| Compound | Symmetry | Case | Method | Remark | Result |
|---|---|---|---|---|---|
| SmEr3S6 | P21/m | (100) surface, ending in S over Er, from the bulk band edges | r²SCAN | 4f levels left out | surface electron affinity 3.97 eV |
| monoclinic ScBeRbO3 | P21/m | - | r²SCAN | - | energy above hull 31 meV/atom; cohesive energy 5.77 eV/atom; density 3.70 g/cm³ |